Simulation summary

RuTi2S4 (#12) / DFT (r2SCAN) / formation energy relative to the convex hull 38 meV per atom / cohesive energy 5.21 eV per atom / total density of states (TDOS) at E_F 0.54 per eV per atom / unrenormalised electronic heat capacity coefficient 8.82 mJ/(mol K²) / density 4.73 g/cm³